At the r2SCAN meta-GGA level, YZr2P3 (Immm) shows a Drude plasma energy ħΩ_p of 5.24 eV, an rms Fermi velocity ⟨v_F²⟩^(1/2) of 7.84 ×10⁵ m/s, an interconnect figure of merit ρλ of 14.4 ×10⁻¹⁶ Ω m², a minimum plasma energy ħω_p of 4.79 eV, a maximum Drude plasma frequency of 5.60 eV and an electrical resistivity times electron mean free path (ρ·λ) for transport along the best axis of 12.7 ×10⁻¹⁶ Ω m². At the r2SCAN meta-GGA level, Ni2Pd6Au (C2/m) shows a Drude plasma energy ħΩ_p of 4.32 eV, an rms Fermi velocity ⟨v_F²⟩^(1/2) of 3.80 ×10⁵ m/s, an interconnect figure of merit ρλ of 14.4 ×10⁻¹⁶ Ω m², a minimum plasma energy ħω_p of 4.07 eV, a maximum Drude plasma frequency of 4.65 eV and an electrical resistivity times electron mean free path (ρ·λ) for transport along the best axis of 13.4 ×10⁻¹⁶ Ω m². According to r2SCAN meta-GGA, Sc2Zn2In (Cmmm) has a Drude plasma energy ħΩ_p of 4.49 eV, an rms Fermi velocity ⟨v_F²⟩^(1/2) of 4.45 ×10⁵ m/s, an interconnect figure of merit ρλ of 11.5 ×10⁻¹⁶ Ω m², a minimum plasma energy ħω_p of 3.99 eV, a maximum Drude plasma frequency of 5.06 eV and an electrical resistivity times electron mean free path (ρ·λ) for transport along the best axis of 9.28 ×10⁻¹⁶ Ω m². According to r2SCAN meta-GGA, Mg5Zn4 (C2/m) has a Drude plasma energy ħΩ_p of 6.53 eV, an rms Fermi velocity ⟨v_F²⟩^(1/2) of 9.75 ×10⁵ m/s, an interconnect figure of merit ρλ of 11.9 ×10⁻¹⁶ Ω m², a minimum plasma energy ħω_p of 5.43 eV, a maximum Drude plasma frequency of 7.14 eV and an electrical resistivity times electron mean free path (ρ·λ) for transport along the best axis of 10.5 ×10⁻¹⁶ Ω m². According to r2SCAN meta-GGA, TaVAl2 (I4/mmm) has a Drude plasma energy ħΩ_p of 4.82 eV, an rms Fermi velocity ⟨v_F²⟩^(1/2) of 5.35 ×10⁵ m/s, an interconnect figure of merit ρλ of 12.5 ×10⁻¹⁶ Ω m², a minimum plasma energy ħω_p of 4.15 eV, a maximum Drude plasma frequency of 5.94 eV and an electrical resistivity times electron mean free path (ρ·λ) for transport along the best axis of 9.14 ×10⁻¹⁶ Ω m². According to r2SCAN meta-GGA, PrMg (Pm-3m) has a Drude plasma energy ħΩ_p of 3.48 eV, an rms Fermi velocity ⟨v_F²⟩^(1/2) of 3.60 ×10⁵ m/s and an interconnect figure of merit ρλ of 16.3 ×10⁻¹⁶ Ω m². According to r2SCAN meta-GGA, ScCu4Au (F-43m) has a Drude plasma energy ħΩ_p of 4.12 eV, an rms Fermi velocity ⟨v_F²⟩^(1/2) of 3.94 ×10⁵ m/s and an interconnect figure of merit ρλ of 13.3 ×10⁻¹⁶ Ω m². At the r2SCAN meta-GGA level, Y2ZrCu4Si4 (Immm) shows a Drude plasma energy ħΩ_p of 3.13 eV, an rms Fermi velocity ⟨v_F²⟩^(1/2) of 4.27 ×10⁵ m/s, an interconnect figure of merit ρλ of 24.8 ×10⁻¹⁶ Ω m², a minimum plasma energy ħω_p of 2.80 eV, a maximum Drude plasma frequency of 3.41 eV and an electrical resistivity times electron mean free path (ρ·λ) for transport along the best axis of 23.3 ×10⁻¹⁶ Ω m². At the r2SCAN meta-GGA level, full-Heusler YPd2Sb shows a Drude plasma energy ħΩ_p of 3.53 eV, an rms Fermi velocity ⟨v_F²⟩^(1/2) of 5.70 ×10⁵ m/s and an interconnect figure of merit ρλ of 23.7 ×10⁻¹⁶ Ω m². At the r2SCAN meta-GGA level, La6RuIr2Au (R3) shows a Drude plasma energy ħΩ_p of 2.11 eV, an rms Fermi velocity ⟨v_F²⟩^(1/2) of 2.74 ×10⁵ m/s, an interconnect figure of merit ρλ of 32.8 ×10⁻¹⁶ Ω m², a minimum plasma energy ħω_p of 2.04 eV, a maximum Drude plasma frequency of 2.24 eV and an electrical resistivity times electron mean free path (ρ·λ) for transport along the best axis of 31.6 ×10⁻¹⁶ Ω m². According to r2SCAN meta-GGA, Y2MgAu4Si3 (P-4m2) has a Drude plasma energy ħΩ_p of 4.20 eV, an rms Fermi velocity ⟨v_F²⟩^(1/2) of 6.61 ×10⁵ m/s, an interconnect figure of merit ρλ of 19.9 ×10⁻¹⁶ Ω m², a minimum plasma energy ħω_p of 3.79 eV, a maximum Drude plasma frequency of 4.39 eV and an electrical resistivity times electron mean free path (ρ·λ) for transport along the best axis of 18.1 ×10⁻¹⁶ Ω m². According to r2SCAN meta-GGA, TaCoRuPt (Pmmm) has a Drude plasma energy ħΩ_p of 4.30 eV, an rms Fermi velocity ⟨v_F²⟩^(1/2) of 4.63 ×10⁵ m/s, an interconnect figure of merit ρλ of 13.5 ×10⁻¹⁶ Ω m², a minimum plasma energy ħω_p of 3.27 eV, a maximum Drude plasma frequency of 4.86 eV and an electrical resistivity times electron mean free path (ρ·λ) for transport along the best axis of 9.83 ×10⁻¹⁶ Ω m². According to r2SCAN meta-GGA, Sc3CuGa5 (P-62m) has a Drude plasma energy ħΩ_p of 3.40 eV, an rms Fermi velocity ⟨v_F²⟩^(1/2) of 4.03 ×10⁵ m/s, an interconnect figure of merit ρλ of 17.8 ×10⁻¹⁶ Ω m², a minimum plasma energy ħω_p of 2.89 eV, a maximum Drude plasma frequency of 3.63 eV and an electrical resistivity times electron mean free path (ρ·λ) for transport along the best axis of 15.9 ×10⁻¹⁶ Ω m². At the r2SCAN meta-GGA level, La3Ir4Ga7 (C2/m) shows a Drude plasma energy ħΩ_p of 3.20 eV, an rms Fermi velocity ⟨v_F²⟩^(1/2) of 4.10 ×10⁵ m/s, an interconnect figure of merit ρλ of 20.8 ×10⁻¹⁶ Ω m², a minimum plasma energy ħω_p of 2.19 eV, a maximum Drude plasma frequency of 4.35 eV and an electrical resistivity times electron mean free path (ρ·λ) for transport along the best axis of 11.9 ×10⁻¹⁶ Ω m². According to r2SCAN meta-GGA, Ir2CrAl (I4/mmm) has a Drude plasma energy ħΩ_p of 3.00 eV, an rms Fermi velocity ⟨v_F²⟩^(1/2) of 3.38 ×10⁵ m/s, an interconnect figure of merit ρλ of 20.6 ×10⁻¹⁶ Ω m², a minimum plasma energy ħω_p of 1.80 eV, a maximum Drude plasma frequency of 4.52 eV and an electrical resistivity times electron mean free path (ρ·λ) for transport along the best axis of 9.81 ×10⁻¹⁶ Ω m². According to r2SCAN meta-GGA, In5Bi (Cmmm) has a Drude plasma energy ħΩ_p of 7.04 eV, an rms Fermi velocity ⟨v_F²⟩^(1/2) of 10.6 ×10⁵ m/s, an interconnect figure of merit ρλ of 11.2 ×10⁻¹⁶ Ω m², a minimum plasma energy ħω_p of 6.76 eV, a maximum Drude plasma frequency of 7.33 eV and an electrical resistivity times electron mean free path (ρ·λ) for transport along the best axis of 10.5 ×10⁻¹⁶ Ω m².